According to r2SCAN, Mg₄MnPt₁₅ [P4/mmm] has an energy above hull of 0.0 meV/atom, a cohesive energy of 5.37 eV/atom, a states at Fermi level of 0.84 per eV per atom, an unenhanced Sommerfeld coefficient of 39.6 mJ/(mol K²), a density of 16.92 g/cm³ and a formation energy with spin-orbit coupling of -0.576 eV/atom.
At the r2SCAN level, SrFe₂As₂ [I4/mmm] shows a vibrational entropy (50 K) of 20.5 J/(mol K), a vibrational entropy (100 K) of 62.5 J/(mol K), a vibrational entropy (200 K) of 130.5 J/(mol K), a vibrational entropy (298 K) of 176.0 J/(mol K), a vibrational entropy (600 K) of 260.5 J/(mol K) and a vibrational entropy (1000 K) of 324.0 J/(mol K).
At the r²SCAN, harmonic, at constant volume level, Rb₂KAg₉Au₆ [P6/mmm] shows a harmonic heat capacity at 298 K by r2SCAN of 439 J/(mol K).
At the r2SCAN level, BaPdZn₂ [R3m] shows an energy above hull of 6 meV/atom, a cohesive energy of 2.73 eV/atom, a states at Fermi level of 0.59 per eV per atom, an unenhanced Sommerfeld coefficient of 5.56 mJ/(mol K²) and a density of 6.39 g/cm³.
At the r2SCAN level, Ni7Pt4Ge [Cm] shows an energy above hull of 77 meV/atom, a cohesive energy of 5.02 eV/atom, a states at Fermi level of 0.78 per eV per atom, an unenhanced Sommerfeld coefficient of 22.2 mJ/(mol K²), a density of 13.89 g/cm³ and a formation energy with spin-orbit coupling of -0.088 eV/atom.
At the r2SCAN level, Mg₂Al₃Si₂ [C2/m] shows an energy above hull of 134 meV/atom, a cohesive energy of 3.31 eV/atom, a states at Fermi level of 0.30 per eV per atom, an unenhanced Sommerfeld coefficient of 5.04 mJ/(mol K²) and a density of 2.51 g/cm³.
According to r2SCAN, Ca₃AgAu₂In₃ [P6̄2m] has an energy above hull of 4 meV/atom, a cohesive energy of 3.23 eV/atom, a states at Fermi level of 0.49 per eV per atom, an unenhanced Sommerfeld coefficient of 10.44 mJ/(mol K²), a density of 7.47 g/cm³ and a formation energy with spin-orbit coupling of -0.667 eV/atom.
At the PBEsol+DMFT level, HfTaMn₂ (1 1 0) [P4/mmm] (film thickness 8.7 Å) shows an electronic heat capacity coefficient γ of 23.432 mJ/(mol K²).
According to r2SCAN, LiRhS₄ [P2₁/c] has an isochoric heat capacity (50 K) of 15.0 J/(mol K), an isochoric heat capacity (100 K) of 54.6 J/(mol K), an isochoric heat capacity (200 K) of 106.8 J/(mol K), an isochoric heat capacity (298 K) of 127.2 J/(mol K), an isochoric heat capacity (600 K) of 143.4 J/(mol K) and an isochoric heat capacity (1000 K) of 147.6 J/(mol K).
According to r2SCAN, EuPb [P4/mmm] has an energy above hull of 0.0 meV/atom, a cohesive energy of 3.21 eV/atom, a states at Fermi level of 0.42 per eV per atom, an unenhanced Sommerfeld coefficient of 2.00 mJ/(mol K²), a density of 9.54 g/cm³ and a formation energy with spin-orbit coupling of -0.747 eV/atom.
According to r2SCAN, Nb₁₂WO₃₃ [C2] has a vibrational entropy (50 K) of 60 J/(mol K), a vibrational entropy (100 K) of 225 J/(mol K), a vibrational entropy (200 K) of 593 J/(mol K), a vibrational entropy (298 K) of 906 J/(mol K), a vibrational entropy (600 K) of 1587 J/(mol K) and a vibrational entropy (1000 K) of 2139 J/(mol K).
At the PBEsol+DMFT level, TaTiB₄ [P6/mmm] shows an electronic heat capacity coefficient γ of 3.468 mJ/(mol K²).